Calculated properties

CaRuPdSi2 (space group I-4m2) by DFT-r2SCAN -> unit cell volume 168.8 Å³, number of formula units Z 2
orthorhombic CoNi$_{4}$Al$_{2}$Si$_{3}$ (space group Amm2) by DFT-PBEsol -> volume of the unit cell (20 atoms) 221.1 Å³, volume per atom 11.05 Å³
hexagonal MoNi$_{3}$ (space group P6$_{3}$/mmc) by DFT-PBEsol -> unit cell volume 91.77 Å³, number of atoms in the cell 8
hexagonal BaPdO$_{3}$ (space group P6$_{3}$mc) by DFT-r2SCAN -> unit-cell volume 150.9 Å³, number of formula units Z 2
orthorhombic ordered Zr$_{0.5}$Ti$_{0.5}$O$_{2}$ (space group Cmmm) by DFT (LDA) -> conventional cell volume (12 atoms) 135.5 Å³
trigonal Li$_{15}$Al$_{2}$N$_{2}$ (space group P3m1) by DFT-PBEsol -> cell volume 688.9 Å³, number of formula units Z 2
orthorhombic K$_{2}$BaMgBi$_{2}$ (space group Pmc2$_{1}$) by r²SCAN+rVV10 -> unit cell volume 445.8 Å³, number of formula units Z 2
BaPd2Al5 (space group Immm) by DFT-r2SCAN -> unit-cell volume 317.6 Å³, number of atoms in the cell 16, volume per atom 19.85 Å³
AuCd-type MoIr by PET-OMAD-S (machine-learned potential) -> unit cell volume 58.10 Å³, number of atoms in the cell 4
Ag2HgBr2I2 (space group P1) by PET-OMat-S (machine-learned potential) -> volume of the unit cell 260.4 Å³, number of formula units Z 1
La2Rh3Ir2B4 (space group Fmmm) by DFT-r2SCAN -> unit cell volume (Z = 4) 632.7 Å³
rhombohedral GeSbTe$_{3}$ (space group R3m) by optB88-vdW -> volume of the conventional unit cell (hexagonal axes, Z = 3) 467.6 Å³